{"formula": "ordered Co2Si0.5Ge0.5", "sg": "P-6m2", "xc": "PET-OMat-S (machine-learned potential)", "cell volume V (6 atoms) [Å³]": 66.86}